BiCu2ScSe4 [Amm2] | WC | formation energy -0.52 eV per atom